Computed values

RaSc2Si3O10 (P21/m) by DFT (r2SCAN) => mean Bader effective charge QB of Ra 1.70 e, mean Bader effective charge QB of Sc 2.17 e, mean Bader effective charge QB of Si 3.32 e, mean Bader effective charge QB of O -1.60 e